{"compound": "SrH2", "space_group": "Fm-3m", "method": "PET-OMat-S+D3(BJ) (machine-learned potential)", "conventional cell volume [Å³]": 195.6, "number of formula units Z": 4}
{"compound": "ordered W0.5Mo0.5O3", "space_group": "Cmmm", "method": "r2SCAN", "conventional cell volume (48 atoms) [Å³]": 719.8}
{"compound": "Sn2Cu2Ca", "space_group": "C2/m", "method": "r2SCAN", "conventional cell volume [Å³]": 211.2, "number of formula units Z": 2}
{"compound": "cubic gallium antimonide", "method": "PW91", "conventional cell volume [Å³]": 239.0, "number of atoms in the cell": 8}
{"compound": "LiAlO2", "space_group": "P41212", "method": "r2SCAN+D3", "conventional cell volume [Å³]": 163.8, "number of atoms in the cell": 16}
{"compound": "Ru2Pb2O7", "space_group": "P2/c", "method": "r2SCAN", "conventional cell volume [Å³]": 370.5, "number of atoms in the cell": 22, "volume per atom [Å³]": 16.84}
{"compound": "SrP2Se6", "space_group": "Cmmm", "method": "r2SCAN", "conventional cell volume [Å³]": 547.0, "number of atoms in the cell": 18}
{"compound": "GaNi2CaSi", "space_group": "I4mm", "method": "PET-OMat-S (machine-learned potential)", "conventional cell volume (10 atoms) [Å³]": 162.0}
{"compound": "PbAs2Se2Te2", "space_group": "R-3m", "method": "r2SCAN+rVV10", "conventional cell volume (hexagonal axes) [Å³]": 572.2, "number of formula units Z": 3}
{"compound": "ZnCd2HgMg28O32", "space_group": "I4/mmm", "method": "r2SCANh", "conventional cell volume [Å³]": 1244, "number of atoms in the cell": 128}
{"compound": "Al3Pd2Hf3", "space_group": "P-62m", "method": "HSE06", "conventional cell volume (8 atoms) [Å³]": 146.9, "volume per atom [Å³]": 18.36}
{"compound": "InSrH3", "space_group": "Pm-3m", "method": "PBEsol", "conventional cell volume [Å³]": 73.49, "number of formula units Z": 1, "volume per atom [Å³]": 14.70}